{"compound": "orthorhombic Ni2La2Se5", "space_group": "No. 62", "method": "r²SCAN+rVV10", "volume of the conventional unit cell [Å³]": 797.0, "number of atoms in the cell": 36, "volume per atom [Å³]": 22.14}
{"compound": "V2PdN", "space_group": "P63/mmc", "method": "MS2", "cell volume V [Å³]": 91.80, "number of atoms in the cell": 8}
{"compound": "LiNbRhIn", "space_group": "F-43m", "method": "r²SCAN", "conventional cell volume [Å³]": 251.5, "number of atoms in the cell": 16}
{"compound": "La5RhSe4", "space_group": "I4/mmm", "method": "r²SCAN+rVV10", "volume of the unit cell [Å³]": 557.0, "number of atoms in the cell": 20}
{"compound": "tetragonal InPtLi2", "space_group": "No. 129", "method": "r²SCAN", "unit cell volume (Z = 2) [Å³]": 129.5}
{"compound": "orthorhombic ZnTa3N", "space_group": "No. 63", "method": "MACE-MPA-0 (machine-learned potential)", "volume of the unit cell [Å³]": 283.0, "number of formula units Z": 4}
{"compound": "hexagonal close-packed Mg", "method": "GGA-PBEsol", "cell volume V [Å³]": 44.83, "number of atoms in the cell": 2}
{"compound": "monoclinic BaHBrCl", "space_group": "No. 6", "method": "DFT-LDA", "unit-cell volume (Z = 2) [Å³]": 197.5}